DFT results

Calculations on Ir2ZnAl8 (#12) with r2SCAN yield a plasma frequency of 4.09 eV, an rms Fermi velocity ⟨v_F²⟩^(1/2) of 6.67 ×10⁵ m/s, an electrical resistivity times electron MFP of 21.6 ×10⁻¹⁶ Ω m², a smallest intraband plasma frequency of 3.61 eV, a maximum Drude plasma frequency of 4.76 eV and a product of bulk resistivity and mean free path (ρ0λ) along the optimal axis of 16.1 ×10⁻¹⁶ Ω m².